Computed values

rev-vdW-DF2 run on BGaN₂ (P6̄2m, no. 189) finished: volume of the conventional unit cell = 138.6 Å³, number of atoms in the cell = 12
LDA run on HfN₂W (P6̄m2, no. 187) finished: unit-cell volume (Z = 1) = 41.68 Å³
OFR2 run on hcp Mg (P63/mmc) finished: unit cell volume = 44.02 Å³, number of atoms in the cell = 2
PET-MAD-S 1.6 (machine-learned potential) run on Br₄InNa₂Tl (P1̄, no. 2) finished: cell volume V (16 atoms) = 511.1 Å³
r2SCAN+rVV10 run on B₂N₂Tl (Pmc2₁, no. 26) finished: cell volume (Z = 2) = 149.1 Å³, volume per atom = 14.91 Å³
PBEsol run on Ag₃Cs₂ (Immm, no. 71) finished: volume of the conventional unit cell = 319.8 Å³, number of formula units Z = 2
r2SCAN run on Ta3WCo6 (P1) finished: volume of the unit cell = 129.3 Å³, number of formula units Z = 1, volume per atom = 12.93 Å³
MACE-MPA-0 (machine-learned potential) run on InMn₂Ru (F4̄3m, no. 216) finished: conventional cell volume = 247.7 Å³, number of formula units Z = 4
PBEsol run on V2Pt3Zn (P4/mmm) finished: cell volume = 83.18 Å³, number of atoms in the cell = 6, volume per atom = 13.86 Å³
PBE run on As₂Ga₃N (P3m1, no. 156) finished: volume of the conventional unit cell (6 atoms) = 117.8 Å³
HSE06 run on Al₂NbO₈Ta (Immm, no. 71) finished: unit cell volume = 246.5 Å³, number of formula units Z = 2
r2SCAN+rVV10 run on SrCuGe3 (I4mm) finished: conventional cell volume (10 atoms) = 196.7 Å³
r2SCAN run on Br₂ClCs₂F₃ (P3m1, no. 156) finished: unit cell volume (8 atoms) = 278.3 Å³, volume per atom = 34.79 Å³
r2SCAN run on Co₄IrNi₃ (P3m1, no. 156) finished: conventional cell volume = 90.74 Å³, number of atoms in the cell = 8
r2SCAN run on Ru₃Sn₇ (Im3̄m, no. 229) finished: unit cell volume (40 atoms) = 831.2 Å³
MACE-MPA-0 (machine-learned potential) run on B₂FeMn (Pmc2₁, no. 26) finished: unit-cell volume (Z = 2) = 62.89 Å³
PBEsol run on NbAg (P4/nmm) finished: volume of the conventional unit cell (Z = 2) = 68.18 Å³, volume per atom = 17.05 Å³
PBE run on Ba₂O₆TiZr (P4/mmm, no. 123) finished: volume of the unit cell = 141.4 Å³, number of formula units Z = 1
MACE-MPA-0 (machine-learned potential) run on AsIn₃PSb (Cm, no. 8) finished: unit cell volume = 732.5 Å³, number of formula units Z = 4
r2SCAN run on Sc₃SeTe₂ (C2/m, no. 12) finished: conventional cell volume (Z = 4) = 570.5 Å³, volume per atom = 23.77 Å³
PBE run on AlB₂Co₂La₂ (C2/c, no. 15) finished: volume of the conventional unit cell (Z = 8) = 908.3 Å³
LDA run on CeFe₂Zn₃ (P6/mmm, no. 191) finished: conventional cell volume = 86.68 Å³, number of atoms in the cell = 6
SevenNet-l3i5 (machine-learned potential) run on ordered Hf₂Se₀.₅S₀.₅ (Amm2, no. 38) finished: volume of the conventional unit cell = 243.1 Å³, number of atoms in the cell = 12
MACE-MPA-0 (machine-learned potential) run on Co₈GeSi₇ (Cm, no. 8) finished: volume of the unit cell = 378.6 Å³, number of formula units Z = 2
r2SCAN run on O₆PbTa₂ (P4/mmm, no. 123) finished: cell volume (Z = 1) = 124.6 Å³, volume per atom = 13.85 Å³
SevenNet-l3i5 (machine-learned potential) run on CaO₆PbSn₂ (Amm2, no. 38) finished: unit cell volume = 273.3 Å³, number of atoms in the cell = 20
SCAN+rVV10 run on RbPSe3 (Immm) finished: unit cell volume (20 atoms) = 599.6 Å³
SevenNet-l3i5 (machine-learned potential) run on C₂Nb₃Si₂V (Pm, no. 6) finished: cell volume = 108.2 Å³, number of atoms in the cell = 8
HSE06 run on As₂Bi₂HgIn (Pm, no. 6) finished: unit cell volume (Z = 1) = 165.1 Å³
PET-OMAD-S+D3(BJ) (machine-learned potential) run on Cu₂Se₄SiZn (Fmm2, no. 42) finished: volume of the unit cell (Z = 4) = 641.6 Å³
r2SCAN run on Au₂Sc (I4/mmm, no. 139) finished: volume of the conventional unit cell (6 atoms) = 110.2 Å³, volume per atom = 18.36 Å³
r2SCAN run on La3Au2 (P4/mbm) finished: unit cell volume (10 atoms) = 292.4 Å³